Computed values

formula & symmetry & method & result \\
\hline
barium calcium tantalum oxide (BaCaTa$_2$O$_7$) & Immm, #71 & r²SCAN & single-crystal elastic constant C11 345 GPa; single-crystal elastic constant C12 78.2 GPa; single-crystal elastic constant C13 82.2 GPa; single-crystal elastic constant C22 344 GPa; single-crystal elastic constant C23 65.7 GPa; single-crystal elastic constant C33 179 GPa \\
LaAg$_2$ intermetallic & Imma, #74 & r²SCAN & single-crystal elastic constant C11 101 GPa; single-crystal elastic constant C12 46.5 GPa; single-crystal elastic constant C13 74.8 GPa; single-crystal elastic constant C22 65.4 GPa; single-crystal elastic constant C23 42.6 GPa; single-crystal elastic constant C33 92.0 GPa \\
barium zinc oxide (Ba$_2$ZnO$_3$) & C2/c, #15 & r²SCAN & single-crystal elastic constant C44 39.6 GPa; single-crystal elastic constant C55 46.0 GPa; single-crystal elastic constant C66 23.6 GPa; single-crystal elastic constant C15 -10.6 GPa; single-crystal elastic constant C25 -2.5 GPa; single-crystal elastic constant C35 -0.5 GPa \\
Ag2Cu3F8 & C2/m & r²SCAN & single-crystal elastic constant C11 48.3 GPa; single-crystal elastic constant C12 34.6 GPa; single-crystal elastic constant C13 43.0 GPa; single-crystal elastic constant C22 119 GPa; single-crystal elastic constant C23 42.4 GPa; single-crystal elastic constant C33 68.0 GPa \\
lanthanum gold arsenide (La$_2$AuAs) & Cmcm, #63 & r²SCAN+rVV10 & single-crystal elastic constant C11 109 GPa; single-crystal elastic constant C12 35.4 GPa; single-crystal elastic constant C13 69.8 GPa; single-crystal elastic constant C22 87.8 GPa; single-crystal elastic constant C23 61.1 GPa; single-crystal elastic constant C33 104 GPa \\
barium iron sulfide (BaFe$_2$S$_3$) & Pm, #6 & r²SCAN & single-crystal elastic constant C11 53.1 GPa; single-crystal elastic constant C12 27.7 GPa; single-crystal elastic constant C13 25.9 GPa; single-crystal elastic constant C22 105 GPa; single-crystal elastic constant C23 30.1 GPa; single-crystal elastic constant C33 60.9 GPa \\
ScMg$_3$Cu$_4$ intermetallic & P4/mmm, #123 & r²SCAN & single-crystal elastic constant C11 155 GPa; single-crystal elastic constant C12 21.2 GPa; single-crystal elastic constant C13 63.8 GPa; single-crystal elastic constant C33 112 GPa; single-crystal elastic constant C44 61.6 GPa; single-crystal elastic constant C66 25.5 GPa \\
L12 Pd3Pt & Pm-3m & r²SCAN & single-crystal elastic constant C11 252 GPa; single-crystal elastic constant C12 179 GPa; single-crystal elastic constant C44 86.6 GPa \\
Bi2O3 & Pbcn & r²SCAN & single-crystal elastic constant C44 10.2 GPa; single-crystal elastic constant C55 34.5 GPa; single-crystal elastic constant C66 36.2 GPa \\
sodium palladium hydride (Na$_2$PdH$_2$) & I4/mmm, #139 & r²SCAN & single-crystal elastic constant C11 48.0 GPa; single-crystal elastic constant C12 23.5 GPa; single-crystal elastic constant C13 14.6 GPa; single-crystal elastic constant C33 73.6 GPa; single-crystal elastic constant C44 20.5 GPa; single-crystal elastic constant C66 23.6 GPa \\
titanium rhodium germanide (Ti$_2$Rh$_5$Ge) & Pbam, #55 & r²SCAN & single-crystal elastic constant C11 390 GPa; single-crystal elastic constant C12 133 GPa; single-crystal elastic constant C13 177 GPa; single-crystal elastic constant C22 384 GPa; single-crystal elastic constant C23 195 GPa; single-crystal elastic constant C33 348 GPa \\
lanthanum gallium germanide (La$_3$Ga$_4$Ge$_2$) & C2/m, #12 & r²SCAN & single-crystal elastic constant C11 130 GPa; single-crystal elastic constant C12 52.5 GPa; single-crystal elastic constant C13 19.1 GPa; single-crystal elastic constant C22 164 GPa; single-crystal elastic constant C23 23.0 GPa; single-crystal elastic constant C33 172 GPa \\
Ba$_3$Fe(BO$_3$)$_3$ & R-3, #148 & r²SCAN+U & single-crystal elastic constant C11 140 GPa; single-crystal elastic constant C12 56.1 GPa; single-crystal elastic constant C13 64.5 GPa; single-crystal elastic constant C33 195 GPa; single-crystal elastic constant C44 47.3 GPa; single-crystal elastic constant C14 0.5 GPa \\
ordered Ba$_{1.5}$Ca$_{0.5}$Pt & C2/m, #12 & r²SCAN+rVV10 & single-crystal elastic constant C11 20.8 GPa; single-crystal elastic constant C12 15.0 GPa; single-crystal elastic constant C13 13.4 GPa; single-crystal elastic constant C22 38.5 GPa; single-crystal elastic constant C23 12.0 GPa; single-crystal elastic constant C33 24.0 GPa \\
PtAg$_4$Au intermetallic & C2/m, #12 & r²SCAN & single-crystal elastic constant C44 50.2 GPa; single-crystal elastic constant C55 31.8 GPa; single-crystal elastic constant C66 50.4 GPa; single-crystal elastic constant C15 19.7 GPa; single-crystal elastic constant C25 -1.8 GPa; single-crystal elastic constant C35 -21.2 GPa \\
čejkaite (sodium uranyl tricarbonate) & Cc, #9 & r²SCAN & single-crystal elastic constant C46 0.5 GPa \\